DFT results

Ti2PtCuAl4 (Amm2) by PBEsol → lowest optical phonon at the zone centre (negative if imaginary) 104.2 cm⁻¹, electron-phonon coupling constant λ 0.443, electrons' mean free path at 300 K 2.957 nm
IrRh4Ti5 (No. 123) by r2SCAN → net spin moment (with spin-orbit coupling) 0.91 μB per formula unit